First-principles data

[HSE06 with spin–orbit coupling] NbO2 (niobium(IV) oxide) in #88: intrinsic Seebeck coefficient at 900 K = -605 μV K⁻¹